## C16H13FO3S (#2)
r2SCAN+rVV10 results
electron density of states mass: 7.9 m_e
effective density of conduction states at 300 K: 5.6e+20 per cm³
distance to the next conduction band: 0.06 eV
hole mass: 16 m_e
hole density of states mass: 9.0 m_e
effective density of valence states at 300 K: 6.8e+20 per cm³

## NbMnP (Pnma), double counting: fixed, bands: pbesol, kelvin: 600
PBEsol+DMFT at 600 K with a fixed double counting, paramagnetic results
paramagnet's gap by DMFT: 0.0 eV
mass enhancement by DMFT: 1.80
electronic heat capacity coefficient γ by DMFT, per formula unit: 19.8 mJ/(mol K²)
paramagnet's largest lasting local moment along one axis by DMFT: 0.90 μB
largest instantaneous local moment along one axis by DMFT: 2.08 μB